Calculated properties

Calculations on TmS [Fm3̄m] with r2SCAN+rVV10 yield a formation energy of -2.27 eV/atom.
Calculations on Na6Mn2V4O15 [P2/c] with HSE06 yield a sizes of the largest moments within atomic spheres (Mn) of 4.19 μB.
With r²SCAN, we obtain for BaPdPbSn₂ [I4mm] a nearest neighbours (Pd–Sn) of 2.70 Å, a nearest neighbours (Pd–Pb) of 2.75 Å and a nearest neighbours (Ba–Pb) of 3.65 Å.
Calculations on AgCuZnGeTe₄ [I4̄] (biaxial ε∥ = +2%, (001) plane) with SOGGA yield a volume of 28.1 Å³/atom.
Calculations on ZrMn₆Sn₄Ge₂ [P6/mmm] with r²SCAN yield an electrons per atom (filled shells, Sn 5p) of 2.9, a band centre from the Fermi level (filled shells, Sn 5p) of -3.47 eV, an electrons per atom (filled shells, Ge 4s) of 1.5, a band centre from the Fermi level (filled shells, Ge 4s) of -9.28 eV, an electrons per atom (filled shells, Ge 4p) of 3.2 and a band centre from the Fermi level (filled shells, Ge 4p) of -3.54 eV.
Calculations on Ba₂IrNi [R3m] with rVV10 yield a magnetic moment of 0.10 μB/atom.
With GGA-PBEsol, we obtain for Na₄RaP₂ [R3̄m] (under uniaxial strain of -2% in the [11̄00] direction) (remark: without LO-TO splitting) a highest zone-center phonon of 250 cm-1.
With r²SCAN, we obtain for Ta₃NbAu [P1̄] a mean Bader basin volume (Ta) of 17.1 Å³, a mean Bader basin volume (Nb) of 16.0 Å³ and a mean Bader basin volume (Au) of 21.6 Å³.
In the lab, RbF (Fm-3m) shows a formation enthalpy of -131.9 kcal/mol (298 K). Calculations on rock salt RbF with GGA-PBE yield a formation energy of -2.65 eV/atom.
With r²SCAN, we obtain for SrAgSn₂ [Cmcm] a field gradient Vzz (Sr) of -1.98 ×10²¹ V/m², a field gradient's asymmetry (Sr) of 0.59, a quadrupole coupling size (Sr) of 14.6 MHz, a highest NQR line (Sr) of 2.37 MHz, a field gradient Vzz (Ag) of -3.46 ×10²¹ V/m² and a field gradient's asymmetry (Ag) of 0.08.
With r2SCAN-L, we obtain for a sheet of SnZnSeTe [P6₃mc] (2-layer-thick film) (remark: doubtful) a surface electron affinity of 5.35 eV.
With r²SCAN, we obtain for Ca₅Ge₃ (101) [I4/mcm] (terminated by a half-occupied layer of Ca, with Ca and Ge beneath) an outer atoms move out from slab middle (Ca) of -0.13 Å.
Calculations on EuPb [P4/mmm] with r²SCAN yield a wavelength (dip in reflectance) of 410 nm and a reflectance (dip in reflectance) of 45 %.
Calculations on a neutral F monovacancy (site 6 of 6) in a sheet of MnTa₂F₁₂ (periodic cell with 30 atoms) with r²SCAN yield a net spin moment of the cell of 11 μB and a largest spin moment on one atom of 4.417 μB.
With r²SCAN, we obtain for ordered Hf₀.₇₅Ti₀.₂₅ [Imm2] a volume of 21.1 Å³/atom.
Calculations on Fr2(OH)Cl [P21/m] with HSE06 yield a calculated band gap of 4.50 eV.
Calculations on KHgFe2I8 [P-1] with r2SCAN+U+rVV10 yield an electrons per atom (filled shells, I 5p) of 5.5 and a band centre from the Fermi level (filled shells, I 5p) of -1.87 eV.
With r²SCAN, we obtain for Nb₃V₈Sn [P3m1] a states at Fermi level with spin-orbit coupling of 0.86 per eV per atom.
With PBEsol+DMFT at 600 K with U = 7.5 eV and no U on the anions, we obtain for cubic perovskite SrFeO₃ [Pm3̄m] (u: 7.5, double counting: following, bands: pbesol, kelvin: 600) a magnetic ions' share of the states at the poorer edge of the gap by DMFT, taken as 0 if there is no gap or a wide band sets it of 0.00 %.
With r²SCAN, we obtain for La₂Co₂GeSi [P4mm] a volume of 20.4 Å³/atom.
In experiments on K2O (Fm-3m), the density is 2.32 g/cm³ (CaF2 type) and the cohesive energy is 2.72 eV per atom (heats of formation). Calculations on antifluorite K₂O with r²SCAN yield a density of 2.43 g/cm³, an energy above competing phases of -194 meV/atom and a cohesive energy of 2.68 eV/atom.
Calculations on Ba₃Ru₂IrO₉ [R3̄m] with r²SCAN yield a states at Fermi level with spin-orbit coupling of 0.20 per eV per atom.
Calculations on TlBiF4 [P21/m] with r2SCAN+SOC yield a valence spin splitting of 0.00 meV, a valence spin splitting coefficient α of 0.00 eV Å, a conduction spin splitting of 0.00 meV and a conduction spin splitting coefficient α of 0.00 eV Å.
With rev-vdW-DF2, we obtain for Lu₂Se₃ [R3̄m] (in the Lu₂S₃ lattice) an electron effective mass of 0.30 m_e.